DFT results

Compound	Symmetry	Theory	Result
Sn4ZnCu3Sr2	P-4m2	r²SCAN	cell volume V 225.1 Å³; number of formula units Z 1
Ca3AsPO8	R3m	MACE-MPA-0+D3(BJ) (machine-learned potential)	cell volume V (hexagonal axes, 39 atoms) 474.4 Å³
HfAgCsS3	P21/m	r²SCAN+rVV10	cell volume V (Z = 2) 304.0 Å³
TiCo2Sb	Fm-3m	r²SCAN	cell volume V 223.4 Å³; number of formula units Z 4
Cd2Zn3S4Te	Imm2	PBEsol	cell volume V 458.0 Å³; number of formula units Z 2
Pt2PdIn	P4/mmm	r²SCAN	cell volume V 64.44 Å³; number of formula units Z 1
cubic ZrO2	Fm-3m	PBE	cell volume V 134.1 Å³; number of formula units Z 4
TiSiC2	P3m1	LDA	cell volume V 44.97 Å³; number of atoms in the cell 4
CoRh	R-3m	PBEsol	cell volume V (hexagonal axes, 6 atoms) 73.36 Å³
Bi4Te3Se3	R3m	r²SCAN+D4	cell volume V (hexagonal axes) 968.7 Å³; number of formula units Z 3
Sr3Sb2O8	R-3m	r²SCAN	cell volume V (hexagonal axes, 39 atoms) 614.9 Å³; volume per atom 15.77 Å³
Sn4Ni2Ru5	P3m1	PET-OMat-S (machine-learned potential)	cell volume V 180.7 Å³; number of atoms in the cell 11